{"formula": "MnAl6Si2", "sg": "P-62m", "xc": "DFT (r2SCAN)", "log moment slope with log volume": 3.87, "hydrostatic bulk modulus [GPa]": 89.1}
{"formula": "L12 PtPd₃", "xc": "DFT (r2SCAN)", "log moment slope with log volume": 2.60}
{"formula": "V4MoMn5", "sg": "P4/mmm", "xc": "DFT (r2SCAN)", "log moment slope with log volume": 2.15, "hydrostatic bulk modulus [GPa]": 95.8}
{"formula": "TiZr₄Mg₂", "sg": "No. 65", "xc": "DFT (r2SCAN)", "log moment slope with log volume": 7.28, "hydrostatic bulk modulus [GPa]": 57.3}
{"formula": "CrPt6Ga", "sg": "P4/mmm", "xc": "DFT (r2SCAN)", "log moment slope with log volume": 0.85, "hydrostatic bulk modulus [GPa]": 238}
{"formula": "Mn₃Mo₂Si", "sg": "No. 166", "xc": "DFT (r2SCAN)", "log moment slope with log volume": 2.13, "hydrostatic bulk modulus [GPa]": 170}
{"formula": "AlV₁₁", "sg": "No. 71", "xc": "DFT (r2SCAN)", "log moment slope with log volume": 5.67, "hydrostatic bulk modulus [GPa]": 142}
{"formula": "NbSc₂Si₂", "sg": "No. 127", "xc": "DFT (r2SCAN)", "log moment slope with log volume": 2.69, "hydrostatic bulk modulus [GPa]": 113}
{"formula": "Ni3Ir", "sg": "Pnma", "xc": "DFT (r2SCAN)", "log moment slope with log volume": 1.13, "hydrostatic bulk modulus [GPa]": 243}
{"formula": "RuMn₃Ti₄", "sg": "No. 123", "xc": "DFT (r2SCAN)", "log moment slope with log volume": 4.44, "hydrostatic bulk modulus [GPa]": 120}
{"formula": "Ga₂Ca₅Sb", "sg": "No. 140", "xc": "DFT (r2SCAN)", "log moment slope with log volume": -0.14, "hydrostatic bulk modulus [GPa]": 34.6}
{"formula": "IrZnSrO₅", "sg": "No. 15", "xc": "DFT (r2SCAN)", "log moment slope with log volume": 0.55, "hydrostatic bulk modulus [GPa]": 81.8}
{"formula": "Mo₂CrSe₄S₂", "sg": "No. 7", "xc": "r²SCAN+rVV10", "log moment slope with log volume": 0.49, "hydrostatic bulk modulus [GPa]": 37.9}
{"formula": "Al₁₃Mn₂", "sg": "No. 2", "xc": "DFT (r2SCAN)", "log moment slope with log volume": 3.12, "hydrostatic bulk modulus [GPa]": 85.0}
{"formula": "Ta₂TiSe₄", "sg": "No. 12", "xc": "DFT (r2SCAN)", "log moment slope with log volume": 1.10, "hydrostatic bulk modulus [GPa]": 92.3}
{"formula": "Ca3YNi8", "sg": "R3m", "xc": "DFT (r2SCAN)", "log moment slope with log volume": 4.31, "hydrostatic bulk modulus [GPa]": 106}
{"formula": "CuIr₃Y₄", "sg": "No. 123", "xc": "DFT (r2SCAN)", "log moment slope with log volume": 3.86, "hydrostatic bulk modulus [GPa]": 120}
{"formula": "SnTi₂Y", "sg": "No. 63", "xc": "DFT (r2SCAN)", "log moment slope with log volume": 1.74, "hydrostatic bulk modulus [GPa]": 86.6}
{"formula": "Al₃CuMn₂", "sg": "No. 123", "xc": "DFT (r2SCAN)", "log moment slope with log volume": 1.07, "hydrostatic bulk modulus [GPa]": 110}
{"formula": "Ta5Se8", "sg": "C2/m", "xc": "DFT (r2SCAN)", "log moment slope with log volume": 0.98, "hydrostatic bulk modulus [GPa]": 79.9}
{"formula": "AuPtPdV", "sg": "No. 99", "xc": "DFT (r2SCAN)", "log moment slope with log volume": 2.15, "hydrostatic bulk modulus [GPa]": 177}
{"formula": "Ho₅Sb₃", "sg": "No. 193", "xc": "r²SCAN+rVV10", "remark": "4f moments left out", "log moment slope with log volume": 3.96, "hydrostatic bulk modulus [GPa]": 75.7}
{"formula": "RuFeSc₄", "sg": "No. 123", "xc": "DFT (r2SCAN)", "log moment slope with log volume": 3.58, "hydrostatic bulk modulus [GPa]": 67.1}
{"formula": "Y₆Se₂S₃", "sg": "No. 166", "xc": "DFT (r2SCAN)", "log moment slope with log volume": -1.89, "hydrostatic bulk modulus [GPa]": 80.5}
{"formula": "RhBa₃N₃", "sg": "No. 176", "xc": "DFT (r2SCAN)", "log moment slope with log volume": 1.54, "hydrostatic bulk modulus [GPa]": 53.9}
{"formula": "ZnMn₄Zr₅", "sg": "No. 123", "xc": "DFT (r2SCAN)", "log moment slope with log volume": 0.78, "hydrostatic bulk modulus [GPa]": 88.4}
{"formula": "Co₈MnHf₃", "sg": "No. 160", "xc": "DFT (r2SCAN)", "log moment slope with log volume": 1.09, "hydrostatic bulk modulus [GPa]": 179}
{"formula": "NiBiSr₂O₆", "sg": "No. 14", "xc": "r²SCAN+U", "log moment slope with log volume": 1.47, "hydrostatic bulk modulus [GPa]": 121}
{"formula": "AgPd₄Cr", "sg": "No. 47", "xc": "DFT (r2SCAN)", "log moment slope with log volume": 0.66, "hydrostatic bulk modulus [GPa]": 154}
{"formula": "Co₂MnCr", "sg": "No. 123", "xc": "DFT (r2SCAN)", "log moment slope with log volume": 0.88, "hydrostatic bulk modulus [GPa]": 139}
{"formula": "Ni₄MnV", "sg": "No. 12", "xc": "DFT (r2SCAN)", "log moment slope with log volume": 2.03, "hydrostatic bulk modulus [GPa]": 180}
{"formula": "FeAgZn", "sg": "P4/nmm", "xc": "DFT (r2SCAN)", "log moment slope with log volume": 0.54, "hydrostatic bulk modulus [GPa]": 116}